- orthorhombic ordered Mg0.75Hg0.25O (No. 65): r²SCAN + SOC (remark: The undoped crystal's own electrons and holes change the coefficient by 10 μV/K or more up to 10¹⁸ per cm³ at 900 K, and the second set's often at heavier doping and lower temperature too. Those values hang on the gap, and on giving electrons and holes the same relaxation time. r2SCAN usually makes a gap too narrow. HSE06 gives these bands a gap of 2.09 eV) intrinsic S at T = 900 K (DOS scattering model) -658 μV/K
- a-Ge36Sb31Te33: r²SCAN+rVV10 (remark: a learned potential made the glass) harmonic phonon specific heat at 100 K 0.183 J g⁻¹ K⁻¹, harmonic phonon specific heat at 150 K 0.208 J g⁻¹ K⁻¹, harmonic phonon specific heat at 200 K 0.219 J g⁻¹ K⁻¹, harmonic phonon specific heat at 250 K 0.225 J g⁻¹ K⁻¹, harmonic phonon specific heat at 300 K 0.228 J g⁻¹ K⁻¹, harmonic phonon specific heat at 400 K 0.231 J g⁻¹ K⁻¹
- hexagonal Ba1 O9 Si4 (No. 188), Li_Si center (6-fold site), 1-in-8 replacement: r²SCAN+rVV10 energy of substitution 10.81 eV
- CoAlOsO6 (P-31c): r²SCAN+U Co atomic magnetic moment μ(Co) 2.62 Bohr magnetons, Os atomic magnetic moment μ(Os) -0.51 Bohr magnetons
- trigonal bismuth tin telluride BiSn4Te7 (No. 164): r²SCAN+rVV10 imaginary part of the dielectric constant due to interband transitions at 3 eV 23, imaginary part of the dielectric constant due to interband transitions at 5 eV 4.3
- monoclinic ordered MgSnAs1.5P0.5 (No. 5), H_i center: DFT-HSE06 (+1/-1) level relative to the valence band maximum 1.24 eV, (+1/-1) level's depth below the conduction band minimum 0.24 eV
- CaSi on Ga2AsP(110): r²SCAN with HSE06 band edges (remark: this method failed a lab check: a barrier's change between two contacts on one III–V crystal; this method failed a lab check: a barrier's change between two nitrides or other such compounds on Si or Ge) φBn 1.00 eV, φBp 0.81 eV
- Zr2Cu2SiGeAs2 (P-4m2): DFT (LDA) (remark: doubtful: it includes the strain energy of another functional's geometry) mixing enthalpy with respect to P4/nmm ZrCuGeAs and P4/nmm ZrCuSiAs 2.679 meV per atom
- rhombohedral tin zirconium chloride SnZrCl6 (No. 148), cell parameters taken from SnZrBr6: HSEsol softest optical mode frequency at q = 0 (negative if unstable) -39.62 cm-1
- Sb6O5F8 (P1): DFT-r2SCAN (remark: signs depend on the cell's orientation) second-order NLO tensor element d11 3.07 pm/V, second-order NLO tensor element d33 2.71 pm/V, second-order NLO tensor element d22 -1.93 pm/V, second-order NLO tensor element d31 1.70 pm/V, second-order NLO tensor element d32 1.46 pm/V, second-order NLO tensor element d13 1.11 pm/V
- perovskite YGaO3 (Pnma), Si on Ga's site: r²SCAN with HSE06 band edges (+1/0) level relative to the valence band maximum 5.80 eV, (+1/0) level's depth below the conduction band minimum 0.02 eV
- BaSe2O5 (P21/c), holes: r²SCAN + SOC (remark: The holes are so heavy that they may hop rather than move in bands, which the calculation assumes) Seebeck coefficient at 600 K and a carrier concentration of 1e+18 cm⁻³ 789 μV/K, Seebeck coefficient at 600 K and a carrier concentration of 1e+19 cm⁻³ 591 μV/K, Seebeck coefficient at 600 K and a carrier concentration of 1e+20 cm⁻³ 392 μV/K, Seebeck coefficient at 600 K and a carrier concentration of 1e+21 cm⁻³ 195 μV/K
- MgI2 on GeSe: r²SCAN+rVV10 with HSE06 band edges (remark: this method failed a lab check: barrier for holes) valence band lineup (GeSe measured from MgI2) 1.81 eV
- triclinic rubidium calcium oxide Rb10Ca2O7 (No. 1): DFT-r2SCAN formation enthalpy -1.46 eV atom⁻¹
- rhombohedral lead indium tin chloride PbIn2SnCl6 (No. 146): r²SCAN+rVV10 Pb 6s electron count per atom (filled states) 1.9, normalized first moment of the occupied Pb 6s projected density of states about the VBM -6.77 eV, Pb 6p electron count per atom (filled states) 1.3, In 5s electron count per atom (filled states) 1.9, normalized first moment of the occupied In 5s projected density of states about the VBM -1.93 eV, In 5p electron count per atom (filled states) 0.8
- C11H6Li2N6O (Ima2): DFT-HSE06 calculated Eg 4.06 eV
- tetragonal gadolinium manganese silicide GdMnSi (No. 129): DFT-r2SCAN Gd 5d electron count per atom (filled states) 2.3, occupied Gd 5d band centre relative to EF -2.25 eV, Gd 4f electron count per atom (filled states) 7.0, occupied Gd 4f band centre relative to EF -5.35 eV, Mn 3d electron count per atom (filled states) 5.6, occupied Mn 3d band centre relative to EF -3.28 eV
- tetragonal As1 K1 Na2 O4 (No. 121): DFT-r2SCAN calculated smallest direct band-gap energy Eg,dir 4.64 eV
- NaAs (P21/c): r²SCAN shifted to the HSE06 gap calculated onset energy in excess of the band gap Eg 0.07 eV, direct absorption onset at α = 10 μm⁻¹ 1.78 eV, α_direct at λ = 589 nm 17 per μm, photovoltaic efficiency limit of a 0.5 μm film from direct optical transitions 30.1 %
- cubic ordered Ta0.25Nb0.75C (No. 221): anisotropic Eliashberg theory in r²SCAN Tc within anisotropic Migdal-Eliashberg theory at the r2SCAN level 15.3 K
- tetragonal yttrium scandium nitride YScN2 (No. 141): DFT (LDA) average volume per atom 12.5 Å^3/atom
- tetragonal lutetium uranium hafnium oxide Lu2UHfO8 (No. 119): DFT-HSE06 calculated smallest direct band-gap energy Eg,dir 3.25 eV, mass per unit volume 10.66 g cm⁻³, decomposition energy (negative if stable) 38 meV per atom
- trigonal Ni3 P2 Se8 (No. 164): r²SCAN+rVV10 principal EFG component Vzz at the Ni site -13.7 ×10²¹ V/m², (Vxx − Vyy)/Vzz at the Ni site 0.08, magnitude of CQ(Ni) 53.7 MHz, highest Ni NQR frequency 26.9 MHz, principal EFG component Vzz at the P site -2.88 ×10²¹ V/m², (Vxx − Vyy)/Vzz at the P site 0.00
- tetragonal barium yttrium molybdenum oxide Ba2YMoO6 (No. 139): DFT-HSE06 calculated smallest direct band-gap energy Eg,dir 1.22 eV